Computed values

When CuGeSiP3 in Cm is calculated with HSE06, the lattice thermal conductivity (LTC) along the highest-LTC direction, HSE06-BTE, 300 K is 33.13 W/m-K.